Calculated properties

r2SCAN+rVV10 with HSE06 band edges run on F-43m GaSb(110) on P21/m HfS3(001), fit 2 finished: valence band offset (film relative to the substrate) = 1.91 eV, conduction band offset (film relative to the substrate) = 0.587 eV
r2SCAN with HSE06 band edges run on monoclinic NaSbS2 (C2/c), Sb vacancy, in the growth that favours it most (remark: further charges may be stable) finished: formation energy E_f of the defect with charge +1 for a Fermi level at the top of the valence band = 0.62 eV, formation energy E_f of the defect with charge -1 for a Fermi level at the top of the valence band = 1.48 eV, formation energy E_f of the defect with charge -3 for a Fermi level at the top of the valence band = 2.18 eV
MN12-SX run on BeZnGe2As4 (I-4, #82) finished: calculated energy gap = 1.01 eV
r2SCAN+rVV10 run on PbSCl (C2/m, #12) finished: density-of-states mass of conduction electrons = 1.6 m_e, conduction-band effective DOS at room temperature = 4.9e+19 cm⁻³, energy separation between the two lowest conduction bands = 0.09 eV, effective hole mass = 0.77 m_e, hole DOS effective mass = 0.91 m_e, effective valence band density of states (300 K) = 2.2e+19 cm⁻³
DFT (r2SCAN) run on AlAm3S6 (Cmc21) finished: calculated energy gap = 0.00 eV
hybrid DFT (HSE06) run on rutile GeO2 (P4_2/mnm, #136), N-Al pair (NO–AlGe) finished: metastable transition level ε(+2/+1) measured from the VBM = 1.23 eV, metastable transition level ε(+2/+1) measured down from the CBM = 2.51 eV, metastable transition level ε(+1/0) measured from the VBM = 1.21 eV, metastable transition level ε(+1/0) measured down from the CBM = 2.52 eV, metastable transition level ε(0/-1) measured from the VBM = 0.55 eV, metastable transition level ε(0/-1) measured down from the CBM = 3.19 eV
DFT (r2SCAN) run on NiPd3Cu4 (Im-3m, #229) finished: mean atomic volume = 12.8 Å³/atom
DFT (r2SCAN) run on Pd4Au3Ga (I4/mmm, #139) finished: ε_1 at 633 nm = -9.0, ε_2 at 633 nm = 19
r2SCAN+rVV10 run on Cs2ZnP2Se6 (P-1, #2) finished: band gap pressure coefficient = -47.7 meV/GPa, calculated dE_g/d ln V = 0.82 eV, calculated change in the smallest direct energy gap per unit volumetric strain = 0.95 eV, bulk modulus under hydrostatic loading = 17.2 GPa
hybrid DFT (HSE06) run on Hg2As3P (Pc, #7) finished: calculated energy gap = 1.07 eV
r2SCAN+rVV10 shifted to the HSE06 gap run on LiSr2PaS5 (Cmc2_1, #36) finished: long-wavelength index of refraction = 2.36, high-frequency dielectric constant = 5.57, optical constant n at 589 nm = 2.54, Δn (long-wavelength limit) = 0.197, Δn at 589 nm = 0.251, direct absorption edge (α = 1 μm⁻¹) = 2.48 eV
DFT (r2SCAN) run on SrNb2O4 (P2_1/c, #14) finished: net magnetic moment μ = 0.00 μ_B/atom
DFT (r2SCAN) run on Pt5ZnTe (P4/mmm, #123) finished: heat of formation = -0.28 eV per atom
vdW-DF2 run on YFBr2 (Immm, #71), free-standing 2D crystal, 4 layers finished: surface ionisation energy = 7.68 eV
DFT (r2SCAN) run on LaC (C2/m) finished: mean atomic volume = 20.2 Å³/atom
hybrid DFT (HSE06) run on Ba2FeInO5 (Cmc2_1, #36) finished: calculated energy gap = 3.89 eV